Simulation summary

At the r2SCAN level, La2AuO4 (Cmce) shows a bare conduction-electron plasma energy Ep of 3.20 eV, a minimum unscreened plasma energy over polarizations of 0.04 eV, a lowest plasmon frequency of 1.49 eV, an interband transition threshold of 1.77 eV, a photon-energy span of the clear window above the plasmon of 0.28 eV and a solar absorptance of an opaque sample of 70 %.
According to r2SCAN, Zn2P2S7 (C2) has an electron effective mass me* at 3° to [101] of 0.72 m_0, an electron effective mass along b of 1.1 m_0 and an electron effective mass me* at 18° to [10−1] of 1.6 m_0.